Computed values

Ca3BiN(110) (Pm-3m)/Na2Te(110) (Fm-3m) heterostructure by r2SCAN+rVV10 with HSE06 band edges → Ev(Ca3BiN) - Ev(Na2Te) 2.20 eV, Ec(Ca3BiN) - Ec(Na2Te) 0.185 eV
YF3(010) (Pnma)/CuGaS2(110) (I-42d) heterostructure by r2SCAN+rVV10 with HSE06 band edges → Ev(YF3) - Ev(CuGaS2) -5.29 eV, Ec(YF3) - Ec(CuGaS2) 2.84 eV
Ge(110) (Fd-3m)/Si3Ge(112) (P-4m2) [diamond structure (110)] heterostructure by r2SCAN+rVV10 with HSE06 band edges → Ev(Ge) - Ev(Si3Ge) 0.654 eV, Ec(Ge) - Ec(Si3Ge) 0.500 eV
SrSi6N8(010) (Imm2)/Si2N2O(110) (Cmc21) heterostructure by r2SCAN+rVV10 with HSE06 band edges → Ev(SrSi6N8) - Ev(Si2N2O) 0.64 eV, Ec(SrSi6N8) - Ec(Si2N2O) -1.57 eV
Pna21 MgGeN2(010) on Pna21 ZnGeN2(010) by r2SCAN+rVV10 with HSE06 band edges → Ev(MgGeN2) - Ev(ZnGeN2) -0.458 eV, Ec(MgGeN2) - Ec(ZnGeN2) 0.443 eV
PbSe(111) (Fm-3m)/Ag3AsS4(010) (Pmn21) heterostructure by r2SCAN+rVV10 with HSE06 band edges → Ev(PbSe) - Ev(Ag3AsS4) 1.54 eV
P-3m1 HfS2(0001) on Ia-3 Dy2O3(110) by r2SCAN+rVV10 with HSE06 band edges (remark: 4f levels left out) → Ev(HfS2) - Ev(Dy2O3) -0.110 eV, Ec(HfS2) - Ec(Dy2O3) -3.76 eV
ZrS2(0001) (P-3m1)/CaSc2O4(001) (Pnma) heterostructure by r2SCAN+rVV10 with HSE06 band edges → Ev(ZrS2) - Ev(CaSc2O4) 0.07 eV, Ec(ZrS2) - Ec(CaSc2O4) -3.46 eV
CaZn2P2(10-11) (P-3m1)/CuAlS2(101) (I-42d) heterostructure by r2SCAN+rVV10 with HSE06 band edges → Ev(CaZn2P2) - Ev(CuAlS2) 1.31 eV, Ec(CaZn2P2) - Ec(CuAlS2) -0.33 eV
CaF2(111) (Fm-3m)/CeO2(111) (Fm-3m) heterostructure by r2SCAN+rVV10 with HSE06 band edges → Ev(CaF2) - Ev(CeO2) -2.48 eV, Ec(CaF2) - Ec(CeO2) 3.53 eV
CaAgP(10-10) (P-62m)/SnS2(0001) (P-3m1) heterostructure by r2SCAN+rVV10 with HSE06 band edges → Ev(CaAgP) - Ev(SnS2) 2.25 eV, Ec(CaAgP) - Ec(SnS2) 0.11 eV
I-42m Ag2ZnSnS4(103) on I-42d AgAlS2(103) by r2SCAN+rVV10 with HSE06 band edges → Ev(Ag2ZnSnS4) - Ev(AgAlS2) 0.531 eV, Ec(Ag2ZnSnS4) - Ec(AgAlS2) -1.34 eV
Fm-3m PbSe(110) on P42/nmc ZrO2(100) by r2SCAN+rVV10 with HSE06 band edges → Ev(PbSe) - Ev(ZrO2) 3.03 eV
P63/mmc MoS2(0001) on Pnma PbBr2(001) by r2SCAN+rVV10 with HSE06 band edges → Ev(MoS2) - Ev(PbBr2) 1.31 eV
InP(100) (F-43m)/CdS(100) (F-43m) heterostructure, coincidence cell 2 by r2SCAN+rVV10 → Ev(InP) - Ev(CdS) 0.51 eV; vs measured: the interface of InP with CdS: valence band offset 0.77 eV (in size, (100) face, crystalline CdS on InP(100), photoemission)
F-43m CdTe(100) on Fm-3m PbS(100) by r2SCAN+rVV10 with HSE06 band edges → Ev(CdTe) - Ev(PbS) -0.0606 eV
RbCl(100) (Fm-3m)/KAs(001) (P212121) heterostructure by r2SCAN+rVV10 with HSE06 band edges → Ev(RbCl) - Ev(KAs) -4.69 eV, Ec(RbCl) - Ec(KAs) 0.254 eV
CaMg2As2(10-11) (P-3m1)/GaAs(110) (F-43m) heterostructure by r2SCAN+rVV10 with HSE06 band edges → Ev(CaMg2As2) - Ev(GaAs) 0.118 eV, Ec(CaMg2As2) - Ec(GaAs) 0.654 eV
SrAgP(10-10) (P63/mmc)/AlInP2(100) (P-4m2) [zincblende (110)] heterostructure by r2SCAN+rVV10 with HSE06 band edges → Ev(SrAgP) - Ev(AlInP2) 1.18 eV, Ec(SrAgP) - Ec(AlInP2) -0.0618 eV
ZnPdF6(01-12) (R-3)/Li2O(111) (Fm-3m) heterostructure by r2SCAN+rVV10 with HSE06 band edges → Ev(ZnPdF6) - Ev(Li2O) -2.15 eV, Ec(ZnPdF6) - Ec(Li2O) -4.92 eV
CsICl2(01-12) (R-3m)/CuInS2(101) (I-42d) heterostructure by r2SCAN+rVV10 with HSE06 band edges → Ev(CsICl2) - Ev(CuInS2) -1.83 eV, Ec(CsICl2) - Ec(CuInS2) 0.190 eV
CuAlTe2(110) (I-42d)/TiS3(001) (P21/m) heterostructure by r2SCAN+rVV10 with HSE06 band edges → Ev(CuAlTe2) - Ev(TiS3) 0.58 eV, Ec(CuAlTe2) - Ec(TiS3) 1.60 eV
ZnCl2(110) (Pna21)/ZnSiN2(100) (Pna21) heterostructure by r2SCAN+rVV10 with HSE06 band edges → Ev(ZnCl2) - Ev(ZnSiN2) -1.53 eV, Ec(ZnCl2) - Ec(ZnSiN2) -0.840 eV
BaZrO3(100) (Pm-3m)/SrZrO3(010) (Pnma) heterostructure by r2SCAN+rVV10 with HSE06 band edges → Ev(BaZrO3) - Ev(SrZrO3) 0.37 eV, Ec(BaZrO3) - Ec(SrZrO3) -0.25 eV
InP(110) (F-43m)/AlGaAs2(100) (P-4m2) [zincblende (110)] heterostructure, coincidence cell 3 by HSE (remark: this method missed its lab check) → Ev(InP) - Ev(AlGaAs2) -0.13 eV, Ec(InP) - Ec(AlGaAs2) -0.51 eV
SiC(111)B (F-43m)/BP(111)A (F-43m) heterostructure, coincidence cell 3 by r2SCAN+rVV10 with dielectric-dependent hybrid r2SCAN band edges (remark: not checked against measurements) → Ev(SiC) - Ev(BP) -1.97 eV, Ec(SiC) - Ec(BP) -1.37 eV
HgI2(001) (P42/nmc)/Cu2O(111) (Pn-3m) heterostructure by r2SCAN+rVV10 with HSE06 band edges → Ev(HgI2) - Ev(Cu2O) -0.871 eV, Ec(HgI2) - Ec(Cu2O) -1.05 eV
R-3m CaCN2(01-12) on P-3m1 CaMg2Sb2(10-11) by r2SCAN+rVV10 with HSE06 band edges → Ev(CaCN2) - Ev(CaMg2Sb2) -2.70 eV, Ec(CaCN2) - Ec(CaMg2Sb2) 0.98 eV
CaO(100) (Fm-3m)/MgTa2O6(100) (P42/mnm) heterostructure by r2SCAN+rVV10 with HSE06 band edges → Ev(CaO) - Ev(MgTa2O6) 3.61 eV, Ec(CaO) - Ec(MgTa2O6) 4.48 eV
HfO2(001) (Pbca)/SiO2(110) (I-42d) heterostructure by r2SCAN+rVV10 with HSE06 band edges → Ev(HfO2) - Ev(SiO2) 0.88 eV, Ec(HfO2) - Ec(SiO2) -0.93 eV
SrN2O6(100) (Pa-3)/GaAs(100) (F-43m) heterostructure by r2SCAN+rVV10 with HSE06 band edges → Ev(SrN2O6) - Ev(GaAs) -4.58 eV, Ec(SrN2O6) - Ec(GaAs) -0.107 eV
CdSe(110) (F-43m)/AlAs(100) (F-43m) heterostructure by r2SCAN+rVV10 with HSE06 band edges → Ev(CdSe) - Ev(AlAs) -0.36 eV, Ec(CdSe) - Ec(AlAs) -0.95 eV